Computed values

Task: estimate the r2SCAN+rVV10 result for tetragonal NiIn₂ [#140].
Answer: volume 18 Å³ per atom

Task: estimate the r2SCAN meta-GGA result for a (102) slab of tetragonal Y₂Ru₅Ga₉ [#139].
Answer: surface energy 1.7 J/m²

Task: estimate the r2SCAN shifted to the HSE06 gap result for Cs2KF3 [Immm].
Answer: refractive index at long wavelengths 1.49, electronic permittivity 2.23, refractive index at 589 nm 1.50, birefringence at long wavelengths 0.004, birefringence at 589 nm 0.004 and Abbe number 78

Task: estimate the r2SCAN+rVV10 result for orthorhombic Rb₃NbPo₂Se₂ [#42].
Answer: electron density of states mass 1.1 m_e, effective density of conduction states at 300 K 3e+19 per cm³, distance to the next conduction band 0.11 eV, hole mass 0.92 m_e, hole density of states mass 1.2 m_e and effective density of valence states at 300 K 3.3e+19 per cm³